Simulation summary

MACE-MPA-0 (machine-learned potential) predicts that NaAlSn₂O₆ (space group R3) has a unit cell volume (hexagonal axes) of 347.7 Å³ and a number of atoms in the cell of 30.
PET-OMat-S (machine-learned potential) gives cesium strontium bromide (space group P1) a unit cell volume (Z = 1) of 220.3 Å³ and a volume per atom of 44.07 Å³.